First-principles data

[vdW-DF3-opt1] NaLi2MoO3F3 (R3, #146): unit cell volume (hexagonal axes, Z = 3) = 331.8 Å³